DFT results

crystal & symmetry & theory & result \\
\hline
Cs$_{2}$K$_{2}$TiTe$_{4}$ & C222 & r²SCAN & unit cell volume 1014 Å³; number of atoms in the cell 18 \\
MgLi2 & Fd-3m & GGA-PBEsol & conventional cell volume (24 atoms) 474.3 Å³ \\
Ir5Cu2 & Immm & r²SCAN & conventional cell volume (Z = 2) 189.6 Å³ \\
Li$_{3}$NiGa$_{2}$ & P$\bar{3}$m1 & r²SCAN & unit cell volume 79.62 Å³; number of formula units Z 1 \\
CoPS & P2$_{1}$/c & r²SCAN & volume of the conventional unit cell 161.4 Å³; number of atoms in the cell 12 \\
Al$_{2}$GeSe & I$\bar{4}$2d & r2SCAN+rVV10 & unit cell volume 376.0 Å³; number of atoms in the cell 16 \\
MnAs$_{2}$O$_{6}$ & P$\bar{3}$1m & PET-OMat-S (machine-learned potential) & cell volume V 98.86 Å³; number of atoms in the cell 9 \\
GaAl2N3 & Pnnm & HSEsol & unit cell volume (24 atoms) 256.1 Å³; volume per atom 10.67 Å³ \\